Task: estimate the r2SCAN result for La2Ir2O7 in Fd-3m.
Answer: net moment 0.0 μB/atom

Q: What does r2SCAN give for Mn5Ru3 in Cmmm?
A: The net moment is 0.4 μB/atom.

Q: What does r2SCAN give for Bi2TiO5 in Pnma?
A: The net moment is 0.0 μB/atom.

Task: estimate the r2SCAN result for PtAlO4 in I41md, No. 109.
Answer: net moment 0.2 μB/atom

Q: What does r2SCAN give for VCrP in P-62m, No. 189?
A: The net moment is 0.0 μB/atom.

Task: estimate the HSE06+D3 result for Mn15IrO48Cl16 in Pm, No. 6.
Answer: net moment 0.0 μB/atom

Task: estimate the r2SCAN result for FeNiRh4In2 in P4/mmm, No. 123.
Answer: net moment 0.8 μB/atom

Q: What does r2SCAN give for Pa2NpO6 in P-3m1?
A: The net moment is 0.1 μB/atom.

Task: estimate the r2SCAN+U result for Ca5Cu6O12 in P2/c, No. 13.
Answer: net moment 0.0 μB/atom

Task: estimate the r2SCAN result for CaY2 in I4/mmm, No. 139.
Answer: net moment 0.2 μB/atom

Q: What does r2SCAN give for double perovskite Sr2LuRuO6?
A: The net moment is 0.0 μB/atom.

Q: What does HSE06 give for LiCr2IO6 in R3, No. 146?
A: The net moment is 0.0 μB/atom.

Q: What does r2SCAN give for Zr4Co2Zn5 in P2/m, No. 10?
A: The net moment is 0.0 μB/atom.

Q: What does r2SCAN give for Ga3AlN4 in Pm?
A: The net moment is 0.0 μB/atom.

Q: What does OFR2 give for VSn2PtS8 in P2/m, No. 10 (uniaxial strain ε = -1.2% along [100])?
A: The net moment is 0.1 μB/atom.

Task: estimate the r2SCAN+rVV10 result for Tl2Cu3GaSe4 in C222.
Answer: net moment 0.0 μB/atom